When CaAlO₄B [Ccc2] is calculated with DFT (r2SCAN), the unit cell volume (56 atoms) is 723.5 Å³.
When Al₂Co₄FeCr [R-3m] is calculated with DFT (r2SCAN), the unit cell volume (hexagonal axes) is 272.4 Å³ and the number of formula units Z is 3.
When Be₇Cu₁₆PbSrSi₇Te₃₂ [P-42m] is calculated with HSEsol, the unit cell volume is 1636 Å³ and the number of formula units Z is 1.
We ran DFT (r2SCAN) on brownmillerite Sr2In2O5 [Ima2] and found that its unit cell volume is 561.6 Å³, its number of formula units Z is 4 and its volume per atom is 15.60 Å³.
We ran DFT (r2SCAN) on RuLiO₃ [R-3] and found that its unit cell volume (hexagonal axes) is 315.7 Å³ and its number of formula units Z is 6.
We ran PET-MAD-S 1.6 (machine-learned potential) on ordered Hf₀.₅Zr₀.₅Si [P4/mmm] and found that its unit cell volume (4 atoms) is 76.49 Å³ and its volume per atom is 19.12 Å³.
When ordered Sc₂AgZn₀.₂₅Cd₀.₇₅ [Fmm2] is calculated with DFT-PBEsol, the unit cell volume (64 atoms) is 1273 Å³ and the volume per atom is 19.89 Å³.
We ran SevenNet-l3i5 (machine-learned potential) on Ge₂Si₂C [Imm2] (remark: doubtful: it relaxed to a cell whose proportions differ from the given one's by over 8%) and found that its unit cell volume is 347.8 Å³ and its number of atoms in the cell is 20.
We ran SevenNet-l3i5+D3(BJ) (machine-learned potential) on TaYIBr₇ [P1] and found that its unit cell volume is 334.0 Å³, its number of atoms in the cell is 10 and its volume per atom is 33.40 Å³.
We ran RPBE on AgNaO [F-43m] and found that its unit cell volume (Z = 4) is 195.9 Å³ and its volume per atom is 16.32 Å³.
When rock-salt NaF is calculated with DFT-PBE, the unit cell volume (8 atoms) is 103.6 Å³.
We ran r2SCAN+SOC on Zn₃LaSi [Fmm2] and found that its unit cell volume is 374.7 Å³, its number of formula units Z is 4 and its volume per atom is 18.74 Å³.